DFT results

K2Mn3Te4 (Ibam), at 300 K; r2SCAN+rVV10; cubic forces at classical thermal displacements percent of harmonic: 25; four phonon percent of heat carrying phonons scattering: 16; tunnelling percent of conductivity: 13
Ba2SnVO6 (I4/mmm, #139); HSE06; computed least direct gap: 2.81 eV; computed band gap with spin-orbit coupling: 2.81 eV
Sc2Ni2Sn (P4/mbm, #127), neutral V_Sn center, Sn-rich limit; r2SCAN (remark: ends as Ni on Sn's site beside a vacancy of Ni); unrelaxed formation energy: 3.19 eV; change of net moment: 0.0 μB
Sc3Rh2In4 (P-6), Cd substituting for In (12-fold site), 1 in 12; LDA; density of states within about 0.4 eV of the Fermi level: 0.581 states/eV per atom
ScNb2Ga4 (I4/mmm, #139); r2SCAN; mean interband ε2 from 800 to 2500 nm: 29
rock salt thulium monotelluride (Fm-3m, #225), 4f electrons treated as valence; PBEsol; energy of formation: -1.56 eV per atom
Ba3LaIr2O9 (C2/c, #15); r2SCAN; site moments (Ir): 0.18 μB
clerite (MnSb2S4); HSE06; computed band gap: 1.64 eV [experiment: MnSb2S4 (phase not stated): band gap = 1.0 eV (600 to 750 K, thermal gap, electrical conductivity)]
LaPt4In (Cmmm, #65); r2SCAN; unscreened plasma energy of free electrons: 4.37 eV; least unscreened plasma energy over polarisations: 4.20 eV; lowest plasmon: 11.44 eV; plasmonic quality −ε1/ε2 at 633 nm: 0.22; sunlight absorbed by an opaque piece: 38 %; daylight through a 10 nm film: 23 %
CaMg2Rh (Cmcm); r2SCAN; computed band gap: 0.00 eV
K2CdSiSe4 (Pca21, #29); HSE06; computed least direct gap: 3.02 eV
Cu2HgSnSeS3 (Cm, #8), n-type carriers; HSE06+SOC; highest power factor over relaxation time (with a coefficient of at least 100 microvolt per K, 900 K): 6.4 ×10¹⁰ W/(m K² s)
Ti3S2O4 (C2/m); r2SCAN+D3(BJ); density: 3.300 g/cm³; mean distance to the nearest neighbour: 2.059 Å; lattice constant a: 5.404 Å; lattice constant b: 9.286 Å; lattice constant c: 5.547 Å; β of the conventional cell: 100.8 °
LiFeP2O7 (P21), at 300 K; r2SCAN+U; median free path (heat carriers): 39 nm; median speed (heat carriers): 3.4 km/s; median lifetime (heat carriers): 11 ps
Nb10Si6C (P-31m, #162); r2SCAN; rms displacement along one axis at 298 K (Nb): 0.056 Å; rms displacement along one axis at 298 K (Si): 0.066 Å; rms displacement along one axis at 298 K (C): 0.065 Å
Ta2Pd (P4/nmm, #129); r2SCAN; colour CIELAB (L*): 79; colour CIELAB (a*): 0.00; colour CIELAB (b*): 1; colour CIELAB (C*): 1
LaPt (Cmcm, #63); r2SCAN; plasma frequency: 5.25 eV; rms Fermi velocity: 6.05 ×10⁵ m/s; resistivity times mean free path: 11.3 ×10⁻¹⁶ Ω m²; lowest plasma frequency: 4.36 eV; highest plasma frequency: 6.07 eV; resistivity times mean free path along best axis: 8.53 ×10⁻¹⁶ Ω m²
LaCo2SiP (I4mm, #107), Se_P center, sublattice concentration 1/5; HSE06; density of states within about 0.4 eV of the Fermi level: 0.349 states/eV per atom; spin polarisation near the Fermi level: -9.32 %; net spin moment of the cell: 10.19 μB; largest spin moment on one atom: 1.264 μB
Sc3SnN (Pm-3m, #221); RPA on RPBE's orbitals, for r2SCAN's lowest face; surface energy by the RPA: 1.33 J/m²
Zr6CN (P-31c, #163), (10-10)-oriented surface, outermost layer Zr4C, subsurface Zr4N2; r2SCAN; work function: 3.23 eV
YRh2B2 (Fddd, #70); r2SCAN; nearest neighbours (Rh–B): 2.03 Å; nearest neighbours (Y–B): 2.88 Å
Sr3EuRhO6 (R-3c, #167), (02-21)-oriented surface, outermost layer O (out of SrEuO2), subsurface O, Sr2Rh, O, O and SrEuO2, from the bulk band edges; r2SCAN; surface electron affinity: 3.29 eV
La2RhGe6 (P-3m1, #164); r2SCAN; computed band gap: 0.00 eV
ZnAc2O4 (I4/mmm, #139); MACE-MPA-0 (machine-learned potential); shear modulus (Hill average): 57.32 GPa; Young's modulus (Hill average): 149.5 GPa; elastic constant C11: 208.8 GPa; elastic constant C12: 75.90 GPa; elastic constant C13: 89.79 GPa; elastic constant C33: 214.2 GPa
CdSb2 (P43212, #96), 121Sb Mössbauer spectroscopy; r2SCAN+rVV10; mean isomer shift against InSb: -0.39 mm/s
Ba2CuAlF9 (P21, #4); r2SCAN+U; energy of formation: -3.61 eV per atom
Er2ScInO (P4/mmm, #123); SevenNet-l3i5 (machine-learned potential); lowest optical phonon at the zone centre (negative if imaginary): -122.2 cm⁻¹
Fe2(C2O4)(HPO4)2·2H2O (P-1); r2SCAN+U+rVV10 shifted to the HSE06 gap; onset of direct absorption at 1 per μm: 4.16 eV; computed onset above band gap: 0.03 eV; onset of direct absorption at 10 per μm: 4.21 eV; direct absorption at 589 nm: 0.00 per μm; efficiency of an ideal solar cell 0.5 μm thick by direct absorption: 0.0 %
CsPd4Ge2Si (P4/mmm, #123); r2SCAN; bulk modulus: 57 GPa
Bi4V2O11 (P21/c, #14); r2SCAN shifted to the HSE06 gap; refractive index at long wavelengths: 2.33; electronic permittivity: 5.44; refractive index at 589 nm: 2.44; birefringence at long wavelengths: 0.030; birefringence at 589 nm: 0.039; Abbe number: 17 [experiment: Bi2VO5.5 (alloy): refractive index = 2.4 (film, at 532 nm)]
SrAl2Si2 (P-3m1), (10-11) surface; r2SCAN; surface energy: 0.62 J/m²
Sr5InS6 (C2/m, #12); r2SCAN+rVV10; energy above hull: 82 meV/atom; cohesive energy: 4.68 eV/atom; density: 3.88 g/cm³